Calculations on Sr2ZnO6Se (I4/mcm) with r2SCAN yield a net moment per formula unit of 0.00 μB.
With PBE, we obtain for In2Hg7Te10 (P-4m2) a net moment per formula unit of 0.00 μB.
With r2SCAN, we obtain for WAl (P4/nmm) a net moment per formula unit of 0.00 μB.
Calculations on HgMnCl2 (C2/m) with PBEsol+SOC yield a net moment per formula unit of 0.00 μB.
Calculations on In2SiTe4 (I-4) with r2SCAN+rVV10 yield a net moment per formula unit of 0.00 μB.
Calculations on Pd5Mn (Amm2) with PBEsol (remark: another spin order may be lower) yield a net moment per formula unit of 5.08 μB.
With r2SCAN, we obtain for Co6B (Cmcm) a net moment per formula unit of 10.26 μB.
With r2SCAN+U+rVV10, we obtain for MnCa3I8 (R-3m) a net moment per formula unit of 0.00 μB.